DFT results

formula, space group, system, method, remark, result
TiCa2O4, "Fddd, no. 70", p-type conduction, HSE06+SOC, -, Seebeck coefficient at 600 K and a carrier concentration of 1e+18 cm⁻³ 789 μV/K; Seebeck coefficient at 600 K and a carrier concentration of 1e+19 cm⁻³ 591 μV/K; Seebeck coefficient at 600 K and a carrier concentration of 1e+20 cm⁻³ 393 μV/K; Seebeck coefficient at 600 K and a carrier concentration of 1e+21 cm⁻³ 196 μV/K
InSnSbSe, R3m, electrons, HSE06+SOC, -, Seebeck coefficient at 600 K and a carrier concentration of 1e+18 cm⁻³ 24 μV/K; Seebeck coefficient at 600 K and a carrier concentration of 1e+19 cm⁻³ 18 μV/K; Seebeck coefficient at 600 K and a carrier concentration of 1e+20 cm⁻³ -36 μV/K
Ag3PSe4, "I-42m, no. 121", p-type conduction, r²SCAN+SOC, "The undoped crystal's own electrons and holes change the coefficient by 10 μV/K or more up to 10¹⁸ per cm³ at 600 K and up to 10¹⁹ at 900 K, and the second set's often at heavier doping and lower temperature too. Those values, of which some even have their sign reversed, hang on the gap, and on giving electrons and holes the same relaxation time. r2SCAN usually makes a gap too narrow. HSE06 gives these bands a gap of 1.29 eV", Seebeck coefficient at 600 K and a carrier concentration of 1e+18 cm⁻³ 693 μV/K; Seebeck coefficient at 600 K and a carrier concentration of 1e+19 cm⁻³ 552 μV/K; Seebeck coefficient at 600 K and a carrier concentration of 1e+20 cm⁻³ 356 μV/K; Seebeck coefficient at 600 K and a carrier concentration of 1e+21 cm⁻³ 167 μV/K
AuCu2AsSe4, "I-42m, no. 121", p-type conduction, r²SCAN+SOC, "The undoped crystal's own electrons and holes change the coefficient by 10 μV/K or more up to 10²¹ per cm³ at 300 K, up to 10²¹ at 600 K and up to 10²¹ at 900 K, and the second set's often at heavier doping and lower temperature too. Those values hang on the overlap, and on giving electrons and holes the same relaxation time. r2SCAN can close a real gap", Seebeck coefficient at 600 K and a carrier concentration of 1e+18 cm⁻³ 36 μV/K; Seebeck coefficient at 600 K and a carrier concentration of 1e+19 cm⁻³ 36 μV/K; Seebeck coefficient at 600 K and a carrier concentration of 1e+20 cm⁻³ 41 μV/K; Seebeck coefficient at 600 K and a carrier concentration of 1e+21 cm⁻³ 60 μV/K
NH4LiBeF4, "Pna2_1, no. 33", p-type conduction, r²SCAN+SOC, "The holes are so heavy that they may hop rather than move in bands, which the calculation assumes", Seebeck coefficient at 600 K and a carrier concentration of 1e+18 cm⁻³ 844 μV/K; Seebeck coefficient at 600 K and a carrier concentration of 1e+19 cm⁻³ 646 μV/K; Seebeck coefficient at 600 K and a carrier concentration of 1e+20 cm⁻³ 447 μV/K; Seebeck coefficient at 600 K and a carrier concentration of 1e+21 cm⁻³ 248 μV/K
BiRbS2, "R-3m, no. 166", CB electrons, r²SCAN+SOC, "The undoped crystal's own electrons and holes change the coefficient by 10 μV/K or more up to 10¹⁸ per cm³ at 900 K, and the second set's often at heavier doping and lower temperature too. Those values hang on the gap, and on giving electrons and holes the same relaxation time. r2SCAN usually makes a gap too narrow. HSE06 gives these bands a gap of 1.49 eV", Seebeck coefficient at 600 K and a carrier concentration of 1e+18 cm⁻³ -495 μV/K; Seebeck coefficient at 600 K and a carrier concentration of 1e+19 cm⁻³ -301 μV/K; Seebeck coefficient at 600 K and a carrier concentration of 1e+20 cm⁻³ -131 μV/K
AuLa2P2O, "C2/m, no. 12", CB electrons, r²SCAN+SOC, "The undoped crystal's own electrons and holes change the coefficient by 10 μV/K or more up to 10¹⁹ per cm³ at 300 K, up to 10²⁰ at 600 K and up to 10²⁰ at 900 K, and the second set's often at heavier doping and lower temperature too. Those values hang on the gap, and on giving electrons and holes the same relaxation time. r2SCAN usually makes a gap too narrow. HSE06 gives these bands a gap of 0.18 eV", Seebeck coefficient at 600 K and a carrier concentration of 1e+18 cm⁻³ -32 μV/K; Seebeck coefficient at 600 K and a carrier concentration of 1e+19 cm⁻³ -46 μV/K; Seebeck coefficient at 600 K and a carrier concentration of 1e+20 cm⁻³ -129 μV/K; Seebeck coefficient at 600 K and a carrier concentration of 1e+21 cm⁻³ -68 μV/K
ZnBeSi2As4, "I-4, no. 82", CB electrons, r²SCAN+SOC, -, Seebeck coefficient at 600 K and a carrier concentration of 1e+18 cm⁻³ -598 μV/K; Seebeck coefficient at 600 K and a carrier concentration of 1e+19 cm⁻³ -401 μV/K; Seebeck coefficient at 600 K and a carrier concentration of 1e+20 cm⁻³ -213 μV/K; Seebeck coefficient at 600 K and a carrier concentration of 1e+21 cm⁻³ -79 μV/K
In3ScY2Te6, "C2/m, no. 12", CB electrons, r²SCAN+SOC, "The undoped crystal's own electrons and holes change the coefficient by 10 μV/K or more up to 10²⁰ per cm³ at 300 K, up to 10²¹ at 600 K and up to 10²¹ at 900 K, and the second set's often at heavier doping and lower temperature too. Those values hang on the overlap, and on giving electrons and holes the same relaxation time. r2SCAN can close a real gap. HSE06 gives these bands no gap", Seebeck coefficient at 600 K and a carrier concentration of 1e+18 cm⁻³ -14 μV/K; Seebeck coefficient at 600 K and a carrier concentration of 1e+19 cm⁻³ -21 μV/K; Seebeck coefficient at 600 K and a carrier concentration of 1e+20 cm⁻³ -70 μV/K; Seebeck coefficient at 600 K and a carrier concentration of 1e+21 cm⁻³ -88 μV/K
Sb2Te2S, R-3m, holes, HSE06+SOC, -, Seebeck coefficient at 600 K and a carrier concentration of 1e+18 cm⁻³ 184 μV/K; Seebeck coefficient at 600 K and a carrier concentration of 1e+19 cm⁻³ 205 μV/K; Seebeck coefficient at 600 K and a carrier concentration of 1e+20 cm⁻³ 166 μV/K
LaAs2P3, P21/m, holes, r²SCAN+SOC, "The undoped crystal's own electrons and holes change the coefficient by 10 μV/K or more up to 10²⁰ per cm³ at 300 K, up to 10²⁰ at 600 K and up to 10²⁰ at 900 K, and the second set's often at heavier doping and lower temperature too. Those values, of which some even have their sign reversed, hang on the overlap, and on giving electrons and holes the same relaxation time. r2SCAN can close a real gap. HSE06 gives these bands a gap of 0.09 eV", Seebeck coefficient at 600 K and a carrier concentration of 1e+19 cm⁻³ 6 μV/K; Seebeck coefficient at 600 K and a carrier concentration of 1e+20 cm⁻³ 58 μV/K; Seebeck coefficient at 600 K and a carrier concentration of 1e+21 cm⁻³ 54 μV/K
niobium oxide diiodide, "C2, no. 5", CB electrons, r²SCAN+SOC, "The undoped crystal's own electrons and holes change the coefficient by 10 μV/K or more up to 10¹⁸ per cm³ at 900 K, and the second set's often at heavier doping and lower temperature too. Those values hang on the gap, and on giving electrons and holes the same relaxation time. r2SCAN usually makes a gap too narrow. HSE06 gives these bands a gap of 1.61 eV", Seebeck coefficient at 600 K and a carrier concentration of 1e+18 cm⁻³ -668 μV/K; Seebeck coefficient at 600 K and a carrier concentration of 1e+19 cm⁻³ -470 μV/K; Seebeck coefficient at 600 K and a carrier concentration of 1e+20 cm⁻³ -273 μV/K; Seebeck coefficient at 600 K and a carrier concentration of 1e+21 cm⁻³ -88 μV/K